First-principles data

Calculations on SbI5Cl6 (P-1) with r2SCAN+rVV10 yield a distance between the nearest antimony and chlorine atoms of 2.36 Å and a shortest I–I bond length of 2.74 Å.

With r2SCAN meta-GGA, we obtain for SrZn2Al (Cmcm) a shortest Zn–Zn bond length of 2.59 Å, a distance between the nearest zinc and aluminum atoms of 2.61 Å and a distance between the nearest strontium and aluminum atoms of 3.33 Å.

With r2SCAN meta-GGA, we obtain for TaRuOsAl (F-43m) a distance between the nearest ruthenium and aluminum atoms of 2.67 Å, a distance between the nearest tantalum and osmium atoms of 2.67 Å and a distance between the nearest tantalum and ruthenium atoms of 2.67 Å.

Calculations on AgPt2S4 (P2/m) with r2SCAN meta-GGA yield a distance between the nearest platinum and sulfur atoms of 2.32 Å and a distance between the nearest silver and sulfur atoms of 2.51 Å.

Calculations on YPt2Zn (R-3m) with r2SCAN meta-GGA yield a distance between the nearest platinum and zinc atoms of 2.60 Å and a distance between the nearest yttrium and platinum atoms of 2.94 Å.

Calculations on Ba3Fe3TaSi2O14 (P321) with r2SCAN+U yield a distance between the nearest silicon and oxygen atoms of 1.60 Å, a distance between the nearest iron and oxygen atoms of 1.87 Å, a distance between the nearest tantalum and oxygen atoms of 1.99 Å and a distance between the nearest barium and oxygen atoms of 2.68 Å.

Calculations on SrPdAgSi2 (I-4m2) with r2SCAN meta-GGA yield a shortest Si–Si bond length of 2.38 Å, a distance between the nearest silver and silicon atoms of 2.55 Å, a distance between the nearest palladium and silicon atoms of 2.55 Å and a distance between the nearest strontium and silicon atoms of 3.31 Å.

Calculations on Fe5Pt4 (I4/mmm) with r2SCAN meta-GGA yield a distance between the nearest iron and platinum atoms of 2.62 Å.

With r2SCAN+rVV10, we obtain for CsBiSnTe3 (P2_1/m) a distance between the nearest tin and tellurium atoms of 2.85 Å, a distance between the nearest bismuth and tellurium atoms of 3.04 Å and a distance between the nearest cesium and tellurium atoms of 3.82 Å.

Calculations on RbAuZrTe3 (P2_1/m) with r2SCAN+rVV10 yield a distance between the nearest gold and tellurium atoms of 2.72 Å, a distance between the nearest zirconium and tellurium atoms of 2.83 Å and a distance between the nearest rubidium and tellurium atoms of 3.58 Å.

Calculations on Rb4PoO (Cmcm) with r2SCAN+rVV10 yield a distance between the nearest rubidium and oxygen atoms of 2.55 Å and a distance between the nearest rubidium and polonium atoms of 3.75 Å.

Calculations on RbPbYCl6 (P-31c) with r2SCAN+rVV10 yield a distance between the nearest yttrium and chlorine atoms of 2.64 Å, a distance between the nearest lead and chlorine atoms of 2.89 Å and a distance between the nearest rubidium and chlorine atoms of 3.24 Å.

Calculations on Cs2Pu2Cl7 (Cmmm) with r2SCAN+U yield a distance between the nearest plutonium and chlorine atoms of 2.88 Å and a distance between the nearest cesium and chlorine atoms of 3.36 Å.

With r2SCAN meta-GGA, we obtain for K2Ca3Si3O10 (P-1) a distance between the nearest silicon and oxygen atoms of 1.60 Å, a distance between the nearest calcium and oxygen atoms of 2.27 Å and a distance between the nearest potassium and oxygen atoms of 2.64 Å.

With r2SCAN meta-GGA, we obtain for CaScSi2 (Amm2) a shortest Si–Si bond length of 2.42 Å, a distance between the nearest scandium and silicon atoms of 2.88 Å and a distance between the nearest calcium and silicon atoms of 2.89 Å.

Calculations on Hf2WMn3 (R-3m) with r2SCAN meta-GGA yield a distance between the nearest tungsten and manganese atoms of 2.50 Å and a distance between the nearest hafnium and manganese atoms of 2.92 Å.

With r2SCAN meta-GGA, we obtain for Ca2Cu3AlSi4 (P-4m2) a distance between the nearest copper and silicon atoms of 2.37 Å, a distance between the nearest aluminum and silicon atoms of 2.49 Å and a distance between the nearest calcium and copper atoms of 3.03 Å.

With r2SCAN+rVV10, we obtain for KYZnTe3 (Cmcm) a distance between the nearest zinc and tellurium atoms of 2.63 Å, a distance between the nearest yttrium and tellurium atoms of 3.07 Å and a distance between the nearest potassium and tellurium atoms of 3.53 Å.

With r2SCAN meta-GGA, we obtain for Nb5Mo4Cu (P4/mmm) a distance between the nearest niobium and copper atoms of 2.72 Å and a distance between the nearest niobium and molybdenum atoms of 2.75 Å.

Calculations on Ta3Si (I-4) with r2SCAN meta-GGA yield a distance between the nearest tantalum and silicon atoms of 2.58 Å.

Calculations on tricalcium aluminate (I4/mmm) with r2SCAN meta-GGA yield a distance between the nearest aluminum and oxygen atoms of 1.78 Å and a distance between the nearest calcium and oxygen atoms of 2.27 Å.

Calculations on C16H20Cl2FeMnN6O2 (P-1) with r2SCAN+rVV10 yield a distance between the nearest oxygen and hydrogen atoms of 0.98 Å, a distance between the nearest carbon and hydrogen atoms of 1.08 Å, a distance between the nearest carbon and nitrogen atoms of 1.32 Å, a shortest C–C bond length of 1.42 Å, a distance between the nearest iron and carbon atoms of 2.04 Å and a distance between the nearest hydrogen and chlorine atoms of 2.06 Å.

With r2SCAN+rVV10, we obtain for Tl3LaNp2Te6 (C2/m) a distance between the nearest neptunium and tellurium atoms of 3.16 Å, a distance between the nearest lanthanum and tellurium atoms of 3.21 Å and a distance between the nearest thallium and tellurium atoms of 3.43 Å.

With r2SCAN+rVV10, we obtain for CuZn(OH)3Cl (P2_1/m) a distance between the nearest oxygen and hydrogen atoms of 0.97 Å, a distance between the nearest copper and oxygen atoms of 1.94 Å, a distance between the nearest zinc and oxygen atoms of 2.07 Å and a distance between the nearest hydrogen and chlorine atoms of 2.31 Å.

Calculations on PdCm4O7 (P-1) with r2SCAN meta-GGA yield a distance between the nearest palladium and oxygen atoms of 2.03 Å and a Cm–O nearest-neighbor distance of 2.28 Å.

Calculations on Ba3GaO4F (I4/mcm) with r2SCAN meta-GGA yield a distance between the nearest gallium and oxygen atoms of 1.87 Å, a distance between the nearest barium and oxygen atoms of 2.61 Å and a distance between the nearest barium and fluorine atoms of 2.69 Å.

With r2SCAN+U, we obtain for PbTiF5 (C2/c) a distance between the nearest titanium and fluorine atoms of 1.90 Å and a distance between the nearest lead and fluorine atoms of 2.41 Å.

With r2SCAN+rVV10, we obtain for PuSbOS2 (P2_1/m) a distance between the nearest plutonium and oxygen atoms of 2.30 Å and a distance between the nearest antimony and sulfur atoms of 2.43 Å.

Calculations on Rh4PtGa (Cmmm) with r2SCAN meta-GGA yield a shortest Rh–Rh bond length of 2.63 Å, a distance between the nearest rhodium and gallium atoms of 2.70 Å and a distance between the nearest rhodium and platinum atoms of 2.71 Å.

With r2SCAN meta-GGA, we obtain for Co2RhGa4 (I4/mmm) a distance between the nearest cobalt and gallium atoms of 2.50 Å and a distance between the nearest rhodium and gallium atoms of 2.50 Å.

Calculations on cobalt(II) carbonate (Cmcm) with r2SCAN+U yield a distance between the nearest carbon and oxygen atoms of 1.28 Å and a distance between the nearest cobalt and oxygen atoms of 2.10 Å.

Calculations on ThCu2P2 (P-3m1) with r2SCAN meta-GGA yield a distance between the nearest copper and phosphorus atoms of 2.38 Å and a distance between the nearest thorium and phosphorus atoms of 2.90 Å.